Calculated properties

formula & symmetry & method & result \\
\hline
Co2HfPd & P4/mmm & DFT (r2SCAN) & mass per unit volume 12 g/cm3 \\
copper(I) chromite & R-3m & DFT (r2SCAN) & mass per unit volume 5.66 g/cm3; energy relative to the most stable decomposition products -47 meV per atom; cohesive energy 5.03 eV/atom \\
CuLuS2 & P2/m & DFT (r2SCAN) & mass per unit volume 6.42 g/cm3; energy relative to the most stable decomposition products 6 meV per atom; cohesive energy 5.07 eV/atom \\
Rb6Co2O7 & P21/c & DFT (r2SCAN) & mass per unit volume 4.06 g/cm3; energy relative to the most stable decomposition products -21 meV per atom; cohesive energy 3.72 eV/atom \\